DFT results

| compound | symmetry | method | remark | computed E_g [eV] |
|---|---|---|---|---|
| AgNCO | Cm | sX-LDA | - | 3.08 |
| Pd3PrS4 | Pm-3n | r2SCAN | 4f levels left out | 0.00 |
| AlTi2O5 | Cmcm | HSE06 | - | 0.40 |
| C24H15F6O8AsS8 | P-1 | r²SCAN+D3(BJ) | - | 0.16 |